Compound & Symmetry & Method & Remark & Net moment [μB/formula unit] \\
\hline
Li4VO4F & Cc & PBE+U & - & 0.00 \\
RuSc4Te & P21/m, No. 11 & r2SCAN & - & 0.00 \\
PbSnO3 & Fd-3m & r2SCAN & - & 0.00 \\
HfIrO6Pt & P21/c, No. 14 & r2SCAN & the magnetic order is undecided & 0.00 \\